Simulation summary

Formula	Space group	Theory	Worst-axis ρ_0λ [×10⁻¹⁶ Ω m²]
orthorhombic Y₁₁Ru₄In₉	Cmmm, #65	DFT (r2SCAN)	87.6
ZrVIr	Amm2	DFT (r2SCAN)	31.4
monoclinic NbPd₄Cu	C2/m, #12	DFT (r2SCAN)	18.6
monoclinic ScZn₁₁Ge	C2/m, #12	DFT (r2SCAN)	18.0